Q: What does r²SCAN+rVV10 give for NaBaSbS3 (P21/c)?
A: The hole band mass in a direction inclined at 7° to [100] is 0.71 m₀, the b-axis hole effective mass is 1.8 m₀ and the hole eff. mass (7° from ab-plane normal) is 3.1 m₀.

Q: What does r²SCAN+rVV10 give for RbBiZnS<sub>3</sub> (P2<sub>1</sub>/m)?
A: The b-axis hole effective mass is 0.80 m₀, the hole effective mass along a direction 7° from [101] is 2.1 m₀ and the hole effective mass along a direction 5° from [10−1] is 17 m₀.

Task: estimate the r²SCAN+rVV10 result for Li(NH3)2Br (C2/c).
Answer: m<sub>h</sub>* (17° from c) 4.7 m₀, valence-band hole effective mass at an angle of 17° to the reciprocal axis a* 12 m₀ and b-axis hole effective mass 16 m₀

Q: What does r²SCAN+U give for Ba3CoTa2O9 (P-3m1)?
A: The valence-band hole effective mass within the ab plane is 4.6 m₀ and the effective mass of holes in the c direction is 27 m₀.

Task: estimate the r²SCAN+rVV10 result for Tl<sub>2</sub>LaYS<sub>4</sub> (P2/m).
Answer: effective hole mass along the ab-plane normal 0.25 m₀, b-axis hole effective mass 0.61 m₀ and hole effective mass along [100] 0.61 m₀

Task: estimate the r²SCAN+U result for TaV<sub>2</sub>MoO<sub>6</sub> (R3).
Answer: valence-band hole effective mass within the ab plane 23 m₀

Q: What does r2SCAN give for Y3BiRu4O14 (R-3m)?
A: The valence-band hole effective mass within the ab plane is 4.6 m₀ and the effective mass of holes in the c direction is 3.5 m₀.

Task: estimate the r²SCAN+rVV10 result for C<sub>18</sub>H<sub>22</sub>CuN<sub>4</sub>O<sub>6</sub> (P-1).
Answer: hole eff. mass (18° from ab-plane normal) 40 m₀

Task: estimate the r²SCAN+U result for TmMnO<sub>3</sub> (thulium manganite) (P6<sub>3</sub>cm).
Answer: valence-band hole effective mass within the ab plane 4.4 m₀ and effective mass of holes in the c direction 20 m₀

Q: What does r²SCAN+rVV10 give for In<sub>2</sub>SeS<sub>2</sub> (I4<sub>1</sub>md)?
A: The valence-band hole effective mass within the ab plane is 3.5 m₀ and the effective mass of holes in the c direction is 4.5 m₀.

Task: estimate the r²SCAN+U result for Sr<sub>7</sub>Mn<sub>4</sub>O<sub>12</sub> (P2<sub>1</sub>/c).
Answer: effective mass of holes in the c direction 1.5 m₀ and hole effective mass perpendicular to the bc plane 5.7 m₀

Task: estimate the r²SCAN+rVV10 result for C<sub>14</sub>H<sub>10</sub>N<sub>2</sub>O (P2<sub>1</sub>).
Answer: hole effective mass along [100] 1.5 m₀ and b-axis hole effective mass 13 m₀

Task: estimate the r²SCAN+rVV10 result for C<sub>10</sub>H<sub>10</sub>Cl<sub>5</sub>FeN<sub>2</sub> (Ama2).
Answer: hole effective mass along [100] 1.1 m₀ and b-axis hole effective mass 21 m₀

Q: What does r2SCAN give for LaCeAg<sub>2</sub>O<sub>2</sub>Te<sub>2</sub> (P4mm)?
A: The valence-band hole effective mass within the ab plane is 49 m₀.

Task: estimate the r²SCAN+U result for Ba₂CeCo₂O₆ (C2/m).
Answer: valence-band hole effective mass at an angle of 6° to the reciprocal axis a* 4.8 m₀, m<sub>h</sub>* (6° from c) 22 m₀ and b-axis hole effective mass 22 m₀

Task: estimate the r²SCAN+U+rVV10 result for MgMnCl<sub>6</sub> (C2).
Answer: hole effective mass along a direction 5° from [101] 1.3 m₀, b-axis hole effective mass 4.1 m₀ and hole effective mass along a direction 5° from [10−1] 8.4 m₀